First-principles data

According to HSE06+D3, chloranil (C6Cl4O2) ((001) biaxial strain, ε = +1.5%) has a calculated bandgap energy of 2.60 eV.
At the r2SCAN meta-GGA level, Nb3NiSe6 in P6322 shows a calculated bandgap energy of 0.00 eV.
At the HSEsol level, a (11-20)-oriented α-Fe2O3 surface in R-3c (t_film = 4.7 Å) shows a calculated bandgap energy of 0.72 eV. When bulk Fe2O3 (hematite, R-3c) is measured, the band gap is 2.2 eV.
According to GW (G₀W₀@r²SCAN), KMnCl3 in P4/mbm has a calculated bandgap energy of 6.29 eV.
According to HISS+SOC, Ga2InTe2Se in Cm has a calculated bandgap energy of 1.77 eV.
According to MN15, Al2MgGeN4 in I-42m ((100) biaxial strain, ε = +3%) has a calculated bandgap energy of 5.84 eV.
According to r2SCAN meta-GGA, Au3Mo4O12 in Im-3 ((001) biaxial strain, ε = +2%) has a calculated bandgap energy of 0.00 eV.
At the AM05 level, Zn2PdLaCa in Imm2 ((100) biaxial strain, ε = +1.2%) shows a calculated bandgap energy of 0.00 eV.
According to HSE06 hybrid DFT, Nb6ScMgLiO11 in P21/m has a calculated bandgap energy of 1.11 eV.
At the HSE06 hybrid DFT level, Sc2Sr3Ge3O12 in Ia-3d shows a calculated bandgap energy of 5.24 eV.
According to HSE06 hybrid DFT, MgCaK2P2 in P-4m2 has a calculated bandgap energy of 2.29 eV.
According to r2SCAN meta-GGA, PtIrTiMg in I-4m2 has a calculated bandgap energy of 0.00 eV.
According to DFT-LDA, Mn2Ga3 in P4/m (spins ferromagnetic) has a calculated bandgap energy of 0.00 eV.
According to HISS, a (10-10)-oriented NiPt5 surface in P-62m (t_film = 16.3 Å) has a calculated bandgap energy of 0.00 eV.
According to HSE06 hybrid DFT, CsIF6 in R-3 has a calculated bandgap energy of 5.29 eV.
According to HSE06 hybrid DFT, Ag2NaCsCl4 in I222 has a calculated bandgap energy of 3.25 eV.
According to r2SCAN meta-GGA, Ca3TaNb2N6 in C2/m has a calculated bandgap energy of 0.00 eV.
At the HSE06 hybrid DFT level, Ag3Ca3P in Cmcm shows a calculated bandgap energy of 0.00 eV.
According to HSE06 hybrid DFT, TlHo2As3O12 in C2/c (remark: 4f levels left out) has a calculated bandgap energy of 3.48 eV.
According to TASK, CrIBr2 in C2 (no spin) has a calculated bandgap energy of 0.00 eV.
At the HSE06 hybrid DFT level, BaAsF in Cmcm (+2% biaxial strain in the (001) plane) shows a calculated bandgap energy of 0.00 eV.
At the HSE06 hybrid DFT level, BaYInO4 in P21/c shows a calculated bandgap energy of 4.19 eV.
According to HSE06 hybrid DFT, GaPuO6H2 in P-1 has a calculated bandgap energy of 2.85 eV.
According to GGA-PBEsol, CdHg4SeTe4 in R3m has a calculated bandgap energy of 0.00 eV.
According to r²SCAN+SOC, PdNbSi in Pnma has a calculated bandgap energy of 0.00 eV.
At the HSE06 hybrid DFT level, Ga5P3Sb2 in R3m (+0.8% uniaxial strain along [11-20]) shows a calculated bandgap energy of 0.35 eV.
According to r²SCAN+rVV10, C10H16Cl2N4O8 in P-1 has a calculated bandgap energy of 5.04 eV.
At the r2SCAN meta-GGA level, PbLiF3 in R3c shows a calculated bandgap energy of 4.85 eV.
At the MS-B86bl level, Rb2CdPbTe4 in I-42m shows a calculated bandgap energy of 0.35 eV.
According to GW (G₀W₀@r²SCAN), AlIn4As5 in I-4m2 (in the In4AlP5 lattice) has a calculated bandgap energy of 1.45 eV.
According to GGA-PBEsol, EuAgGa3 in I4mm (remark: not the ground state) has a calculated bandgap energy of 0.00 eV.
At the HSE06 hybrid DFT level, ThCeCa2P4 in P2/m shows a calculated bandgap energy of 0.98 eV.